1. Sr2SbF (I-42d): r2SCAN magnetic moment 0.0 μB/atom
2. WMo2O8 (P-3m1): r2SCAN magnetic moment 0.0 μB/atom
3. MnVS4 (P2/m): r2SCAN+rVV10 magnetic moment 0.7 μB/atom
4. CsFe2F6 (Pnma): r2SCAN+U magnetic moment 0.0 μB/atom
5. Sc4NiIr2 (R-3m): r2SCAN magnetic moment 0.0 μB/atom
6. CuGa2AsS2 (I-4m2): HSE06 magnetic moment 0.0 μB/atom
7. Cu8Bi (P2_1/c): r2SCAN magnetic moment 0.0 μB/atom
8. Ni16Sn15SiO48 (R3): r2SCAN+U magnetic moment 0.0 μB/atom
9. NiPtCuAl (Pmmm), on the lattice of AgPtCuAl: r2SCAN magnetic moment 0.0 μB/atom
10. WNi7 (Fm-3m), uniaxial strain ∥ [111]: +2.4%: OFR2 (remark: doubtful) magnetic moment 0.2 μB/atom
11. Ge4W3N9 (P-6m2): r2SCAN magnetic moment 0.0 μB/atom
12. DyAl3 (Pm-3m), (111) surface, 9.7 Å film: r2SCAN magnetic moment 1.3 μB/atom